Computed values

At the r2SCAN level, CuAu$_{2}$Zn$_{6}$ [#12] shows an optical dielectric constant (real part, 633 nm) of -23 and an Im(ε) at 633 nm of 21.